First-principles data

r²SCAN with HSE06 band edges gives Zn-site Li in tetragonal AlZn2AgSe4 (No. 121) (in the growth regime where the defect forms most readily) (remark: further charges may be stable) a charge-state 0 formation energy (E_F at the VB maximum) of 0.64 eV and a charge-state -1 formation energy (E_F at the VB maximum) of 1.13 eV. r²SCAN with HSE06 band edges predicts that a vacancy on the S sublattice in tetragonal AlHg2CuS4 (No. 82) (in the growth regime where the defect forms most readily) (remark: further charges may be stable) has a charge-state +2 formation energy (E_F at the VB maximum) of 0.62 eV, a charge-state 0 formation energy (E_F at the VB maximum) of 1.55 eV, a charge-state -1 formation energy (E_F at the VB maximum) of 3.01 eV and a charge-state -2 formation energy (E_F at the VB maximum) of 4.39 eV.